tetragonal AgZn$_2$AlTe$_4$ [I$\bar{4}$2m], electrons as charge carriers by r2SCAN+SOC → thermoelectric power (TEP) at 300 K with doping of 1e+18 per cubic centimetre -238 uV/K, thermoelectric power (TEP) at 300 K with doping of 1e+19 per cubic centimetre -86 uV/K, thermoelectric power (TEP) at 300 K with doping of 1e+20 per cubic centimetre -55 uV/K
CdZnTe2 [I-42d], electrons by HSE06+SOC → thermoelectric power (TEP) at 300 K with doping of 1e+18 per cubic centimetre -215 uV/K, thermoelectric power (TEP) at 300 K with doping of 1e+19 per cubic centimetre -71 uV/K
NaBH4 [P42/nmc], electrons by HSE06+SOC → thermoelectric power (TEP) at 300 K with doping of 1e+18 per cubic centimetre -486 uV/K, thermoelectric power (TEP) at 300 K with doping of 1e+19 per cubic centimetre -292 uV/K, thermoelectric power (TEP) at 300 K with doping of 1e+20 per cubic centimetre -134 uV/K, thermoelectric power (TEP) at 300 K with doping of 1e+21 per cubic centimetre -56 uV/K
monoclinic GaAl$_2$P$_3$ [Cc], p-type conduction by HSE06+SOC → thermoelectric power (TEP) at 300 K with doping of 1e+18 per cubic centimetre 563 uV/K, thermoelectric power (TEP) at 300 K with doping of 1e+19 per cubic centimetre 367 uV/K, thermoelectric power (TEP) at 300 K with doping of 1e+20 per cubic centimetre 187 uV/K, thermoelectric power (TEP) at 300 K with doping of 1e+21 per cubic centimetre 55 uV/K
Bi2SeS2 [R-3m], holes by r2SCAN+SOC (remark: The undoped crystal's own electrons and holes change the coefficient by 10 μV/K or more up to 10¹⁹ per cm³ at 600 K and up to 10²⁰ at 900 K, and the second set's often at heavier doping and lower temperature too. Those values, of which some even have their sign reversed, hang on the gap, and on giving electrons and holes the same relaxation time. r2SCAN usually makes a gap too narrow. HSE06 gives these bands a gap of 0.62 eV) → thermoelectric power (TEP) at 300 K with doping of 1e+18 per cubic centimetre 576 uV/K, thermoelectric power (TEP) at 300 K with doping of 1e+19 per cubic centimetre 386 uV/K, thermoelectric power (TEP) at 300 K with doping of 1e+20 per cubic centimetre 228 uV/K, thermoelectric power (TEP) at 300 K with doping of 1e+21 per cubic centimetre 78 uV/K
tetragonal LiBeAs [P4/nmm], electrons as charge carriers by HSE06+SOC → thermoelectric power (TEP) at 300 K with doping of 1e+18 per cubic centimetre -400 uV/K, thermoelectric power (TEP) at 300 K with doping of 1e+19 per cubic centimetre -209 uV/K, thermoelectric power (TEP) at 300 K with doping of 1e+20 per cubic centimetre -66 uV/K, thermoelectric power (TEP) at 300 K with doping of 1e+21 per cubic centimetre -68 uV/K
Ba3WO6 [P-1], holes by r2SCAN+SOC → thermoelectric power (TEP) at 300 K with doping of 1e+18 per cubic centimetre 720 uV/K, thermoelectric power (TEP) at 300 K with doping of 1e+19 per cubic centimetre 522 uV/K, thermoelectric power (TEP) at 300 K with doping of 1e+20 per cubic centimetre 324 uV/K, thermoelectric power (TEP) at 300 K with doping of 1e+21 per cubic centimetre 127 uV/K
orthorhombic Ba$_2$MgBi$_2$ [Cmc2$_1$], electrons as charge carriers by r2SCAN+SOC (remark: The undoped crystal's own electrons and holes change the coefficient by 10 μV/K or more up to 10¹⁸ per cm³ at 600 K and up to 10¹⁹ at 900 K, and the second set's often at heavier doping and lower temperature too. Those values hang on the gap, and on giving electrons and holes the same relaxation time. r2SCAN usually makes a gap too narrow. HSE06 gives these bands a gap of 0.47 eV) → thermoelectric power (TEP) at 300 K with doping of 1e+18 per cubic centimetre -390 uV/K, thermoelectric power (TEP) at 300 K with doping of 1e+19 per cubic centimetre -206 uV/K, thermoelectric power (TEP) at 300 K with doping of 1e+20 per cubic centimetre -70 uV/K, thermoelectric power (TEP) at 300 K with doping of 1e+21 per cubic centimetre -28 uV/K
Ba5Sn3 [I4/mcm], electrons by r2SCAN+SOC (remark: The undoped crystal's own electrons and holes change the coefficient by 10 μV/K or more up to 10²⁰ per cm³ at 300 K, up to 10²¹ at 600 K and up to 10²¹ at 900 K, and the second set's often at heavier doping and lower temperature too. Those values, of which some even have their sign reversed, hang on the overlap, and on giving electrons and holes the same relaxation time. r2SCAN can close a real gap. HSE06 gives these bands no gap) → thermoelectric power (TEP) at 300 K with doping of 1e+18 per cubic centimetre 34 uV/K, thermoelectric power (TEP) at 300 K with doping of 1e+19 per cubic centimetre 33 uV/K, thermoelectric power (TEP) at 300 K with doping of 1e+20 per cubic centimetre 19 uV/K, thermoelectric power (TEP) at 300 K with doping of 1e+21 per cubic centimetre -44 uV/K
orthorhombic Tb$_2$SnS$_5$ [Pbam], electrons as charge carriers by r2SCAN+SOC (remark: The undoped crystal's own electrons and holes change the coefficient by 10 μV/K or more up to 10¹⁸ per cm³ at 600 K and up to 10¹⁹ at 900 K, and the second set's often at heavier doping and lower temperature too. Those values hang on the gap, and on giving electrons and holes the same relaxation time. r2SCAN usually makes a gap too narrow. In the DFT code and without spin-orbit coupling, HSE06 gives these bands a gap of 0.93 eV) → thermoelectric power (TEP) at 300 K with doping of 1e+18 per cubic centimetre -320 uV/K, thermoelectric power (TEP) at 300 K with doping of 1e+19 per cubic centimetre -145 uV/K, thermoelectric power (TEP) at 300 K with doping of 1e+20 per cubic centimetre -56 uV/K
monoclinic Ag$_2$CdSiSe$_3$S [Cm], electrons as charge carriers by r2SCAN+SOC → thermoelectric power (TEP) at 300 K with doping of 1e+18 per cubic centimetre -256 uV/K, thermoelectric power (TEP) at 300 K with doping of 1e+19 per cubic centimetre -96 uV/K, thermoelectric power (TEP) at 300 K with doping of 1e+20 per cubic centimetre -27 uV/K
rhombohedral calcium hexafluoroplatinate(IV) [R$\bar{3}$], p-type conduction by r2SCAN+SOC (remark: The holes are so heavy that they may hop rather than move in bands, which the calculation assumes) → thermoelectric power (TEP) at 300 K with doping of 1e+18 per cubic centimetre 826 uV/K, thermoelectric power (TEP) at 300 K with doping of 1e+19 per cubic centimetre 628 uV/K, thermoelectric power (TEP) at 300 K with doping of 1e+20 per cubic centimetre 430 uV/K, thermoelectric power (TEP) at 300 K with doping of 1e+21 per cubic centimetre 232 uV/K